Computed values

thallium oxide Tl2O in R-3m, #166, freestanding sheet, 2-layer-thick film
functional: DFT-LDA
cleaving energy: 0.3 J/m²

Janus SnSSe, freestanding sheet, 2-layer-thick film
functional: PBE+D3(BJ)
cleaving energy: 0.4 J/m²

3R-MoSe2, freestanding sheet, 1L nanosheet
functional: r²SCAN+rVV10
cleaving energy: 0.4 J/m²

β-HfNI, freestanding sheet, 1L nanosheet
functional: PBE+D3(BJ)
cleaving energy: 0.4 J/m²

Sn3S2Se4 in R3, sheet, 1 layer
functional: PBE+D3(BJ)
cleaving energy: 0.3 J/m²

CdI2-type HfS2, freestanding sheet, 2-layer-thick film
functional: rev-vdW-DF2
cleaving energy: 0.4 J/m²

HfSTe in P3m1, sheet, 2 layers
functional: PBE+D3(BJ)
cleaving energy: 0.4 J/m²

Ga2SeS in C2/m, sheet, 2 layers
functional: PET-MAD-S 1.6+D3(BJ) (machine-learned potential)
cleaving energy: 0.3 J/m²

TaMoS4 in Pmmn, sheet, 2 layers
functional: r²SCAN+rVV10
cleaving energy: 0.4 J/m²

CrPCl in P3m1, #156, freestanding sheet, 1L nanosheet
functional: rev-vdW-DF2
cleaving energy: 0.4 J/m²

C in R-3m, #166, freestanding sheet, 1L nanosheet
functional: rev-vdW-DF2
cleaving energy: 0.4 J/m²

titanium tin sulfide TiSn2S6 in C2/m, #12, freestanding sheet, 2-layer-thick film
functional: PBE+D3(BJ)
cleaving energy: 0.4 J/m²

2H β-GaSe, freestanding sheet, 1L nanosheet
functional: PBE+D3(BJ)
cleaving energy: 0.3 J/m²

ZrSSe in P3m1, sheet, 1 layer
functional: MACE-MPA-0+D3(BJ) (machine-learned potential)
cleaving energy: 0.4 J/m²

Cd2AsPSe6 in R3, #146, freestanding sheet, 4-layer-thick film
functional: MACE-MPA-0+D3(BJ) (machine-learned potential)
cleaving energy: 0.4 J/m²

Sc2Ge2S5 in P-3m1, sheet, 1 layer
functional: DFT-LDA
cleaving energy: 0.2 J/m²

HfZrS3Te in Cm, #8, freestanding sheet, 5-layer-thick film
functional: r²SCAN+D3(BJ)
cleaving energy: 0.3 J/m²

W2S3Se in Pmn21, #31, freestanding sheet, 2-layer-thick film
functional: PBE+D3(BJ)
cleaving energy: 0.6 J/m²

BiSbI6 in P312, #149, freestanding sheet, 2-layer-thick film
functional: PET-MAD-S 1.6+D3(BJ) (machine-learned potential)
cleaving energy: 0.2 J/m²

WSeTe in R3m, sheet, 1 layer
functional: r²SCAN+D3(BJ)
cleaving energy: 0.5 J/m²

gallium telluride GaTe in R3m, #160, freestanding sheet, 2-layer-thick film
functional: PET-MAD-S 1.6+D3(BJ) (machine-learned potential)
cleaving energy: 0.3 J/m²

BiSbTe3 in R3m, #160, freestanding sheet, 3-layer-thick film
functional: r²SCAN+rVV10
remark: doubtful: it includes the strain energy of another functional's geometry
cleaving energy: 0.3 J/m²

BiSb3Te6 in Cm, #8, freestanding sheet, 2-layer-thick film
functional: PBE+D3(BJ)
cleaving energy: 0.5 J/m²

Hf4S3Se5 in Cm, #8, freestanding sheet, 2-layer-thick film
functional: PBE+D3(BJ)
cleaving energy: 0.5 J/m²

TlGa3Ge4Te4 in Cm, #8, freestanding sheet, 2-layer-thick film
functional: PET-OMat-S+D3(BJ) (machine-learned potential)
cleaving energy: 0.3 J/m²

TiSSe in P3m1, sheet, 1 layer
functional: PBE+D3(BJ)
cleaving energy: 0.5 J/m²

hafnium telluride HfTe2 in P-3m1, #164, freestanding sheet, 3-layer-thick film
functional: DFT-LDA
cleaving energy: 0.3 J/m²

HfSSe in C2/m, #12, freestanding sheet, 1L nanosheet
functional: r²SCAN+D3(BJ)
cleaving energy: 0.3 J/m²

W3S5Se in Cm, #8, freestanding sheet, 2-layer-thick film
functional: PBE+D3(BJ)
cleaving energy: 0.6 J/m²

bismuth telluride Bi2Te3 in R-3m, #166, freestanding sheet, 1L nanosheet
functional: DFT-LDA
cleaving energy: 0.3 J/m²

4H-SnS2, freestanding sheet, 2-layer-thick film
functional: PBE+D3(BJ)
cleaving energy: 0.3 J/m²

SnP2S6 in R3, #146, freestanding sheet, 1L nanosheet
functional: PBE+D3(BJ)
cleaving energy: 0.3 J/m²